formula; symmetry; system; theory; remark; result
Cu2 La1 O2 Sc1 Te2; P4mm; -; r²SCAN; -; lowest optical phonon frequency at Γ (imaginary shown as negative) 33.14 cm-1
Pt1 S1 Se3 V1; Cm; atomically thin sheet, 2-layer; r2SCAN+D3(BJ); -; cleaving energy 0.46 J/m²
Ba1 O6 Pd1 Ru1; P312; -; r²SCAN; -; "n(O 2p) per atom summed over filled states 4.9; oxygen 2p band centre (filled states only, Fermi level at zero) -3.41 eV"
B4 Bi1 O12 Sc2 Y1; P1; -; r²SCAN; -; "modulus of rigidity 44 GPa; elastic modulus 116 GPa"
In1 Mg1 Zr2; Pmmm; -; PET-OMAD-S (machine-learned potential); -; E_form -0.19 eV/atom
Au2 Cu1 Hf2 Sc1 Zn3; Amm2; -; r²SCAN; -; "elastic tensor component C44 49.1 GPa; elastic tensor component C55 90.1 GPa; elastic tensor component C66 83.3 GPa"
Cd4 Mg1 Se5; R3m; mobile holes (h⁺); HSE06 + spin-orbit coupling; -; "largest ratio of power factor to scattering time at 300 K 4.0 ×10¹⁰ W/(m K² s); largest ratio of power factor to scattering time at 600 K 13 ×10¹⁰ W/(m K² s); largest ratio of power factor to scattering time at 900 K 28 ×10¹⁰ W/(m K² s)"
H2 Hf2 Pd1; I4/mmm; (101) surface, slab thickness = 9.2 Å; r²SCAN; -; E_vac − E_F 3.66 eV
Si1 Ti1 Y1; I4/mmm; -; r²SCAN; -; E_form -0.73 eV/atom
LiAt (lithium astatide); P6₃mc; -; r2SCAN+rVV10; -; "band gap pressure coefficient 109 meV/GPa; calculated volume deformation potential of the band gap a_V -1.66 eV; calculated dE_g^dir/d ln V -1.66 eV; hydrostatic bulk modulus 15.2 GPa"
Ca3 O6 Ru1; R3̄; (213̄4) surface, top layer Ca₃O₆, then 2 Ru; r²SCAN; -; E_vac − E_F 4.77 eV
RbIn2UBr6; R3; -; HSE06; -; maximum magnitude of the atomic-sphere moment μ(U) 2.78 Bohr magnetons
O5 Sn1 Ti2; Cmcm; -; r2SCAN, of the electrons alone, at long wavelengths; -; "optical anisotropy Δn 0.341; index of refraction 2.795"
Ta3Mo2B6; Cmmm; -; r²SCAN; -; E_form -0.71 eV/atom
B2 Ga2 K2 O7; P321; -; r²SCAN; -; "electron density-of-states effective mass 0.52 m₀; effective density of states in the conduction band at 300 K 9.4e+18 cm^-3; ΔE to next CB 2.00 eV; hole mass 5.7 m₀; hole DOS mass m_dh 7.9 m₀; effective density of states at the valence band edge at 300 K 5.6e+20 cm^-3"
Ga1 Mg4 Zn1; -; slab cut parallel to the (110) plane, thickness ≈ 12 Å, Si substituted for the outermost Ga; r2SCAN-L; doubtful; electronic density of states near the Fermi level (within about 0.2 eV) 0.347 states/eV per atom
Ca1 O4 Ru1; Pbcn; 600 K; r²SCAN; -; "ω at 50% κ_ph accumulation (100 nm grains) 69 cm-1; ω at 90% κ_ph accumulation (100 nm grains) 279 cm-1"
Al1 Cr2 Mn1; Immm; -; r²SCAN; -; bulk resistivity times mean free path along the axis where the product is largest 24.8 ×10⁻¹⁶ Ω m²
Cl1 H1 Na2 O1; P2₁/m; -; r2SCAN+D3(BJ)-ATM; -; "lowest optical phonon frequency at Γ (imaginary shown as negative) 73.35 cm-1; average high-frequency dielectric constant 2.362; isotropically averaged refractive index n(λ → ∞) 1.537"
luzonite-type In₃GaAs₄; P4̄3m; (110) surface, top layer As, then 2 In, from the bulk band edges; r2SCAN+rVV10; -; conduction band minimum below the vacuum level 4.78 eV
Cr1 O10 Ti1 V2; P4̄m2; -; r2SCAN+rVV10; -; K_0 63 GPa
Cu3 S1 Te1; P2₁/m; -; r2SCAN+rVV10; -; volume per atom 18.1 A^3/atom
Ni1 Ru3 W2; Cm; (100)-plane biaxial strain: +2.4%; optPBE-vdW; -; volume per atom 14.8 A^3/atom
Pd48SiP15; Cm; -; r²SCAN; -; "modulus of rigidity 31 GPa; elastic modulus 88 GPa"